Simulation summary

[PBEsol] S2Sb9Se4 (P-1): cell volume V = 401.9 Å³, number of formula units Z = 1
[PBE] nickel aluminum oxide (Imma): unit cell volume = 267.1 Å³, number of atoms in the cell = 28, volume per atom = 9.540 Å³